Calculated properties

At the r2SCAN+rVV10 level, SnCl₄·2H₂O (Pbcn, #60) shows a distance to the next valence band of 0.00 eV.
At the r2SCAN+rVV10 level, ordered Mg₀.₇₅Cd₀.₂₅Se (P4̄3m, #215) shows a distance to the next valence band of 0.00 eV.
According to r2SCAN+rVV10, Na₂InAsTe₄ (P2/m, #10) has a distance to the next valence band of 0.05 eV.
At the r2SCAN meta-GGA level, AuGaS₂ (Fdd2, #43) shows a distance to the next valence band of 0.06 eV.